Calculated properties

crystal & space group & case & functional & result \\
\hline
ZrPdZn$_{11}$ & P$\bar{1}$ & neutral Zn vacancy (next to 2 Pd and 8 Zn), 26-atom cell & hybrid DFT (HSE06) & density of states within about 0.4 eV of the Fermi level 0.290 states/eV per atom \\
BaMgAuAl$_2$ & Imm2 & - & DFT (r2SCAN) & shear modulus 29.9 GPa; Young's modulus 76.2 GPa; Poisson ratio 0.27; density 5.62 g/cm³; hydrostatic bulk modulus 56.0 GPa; universal anisotropy index 0.33 \\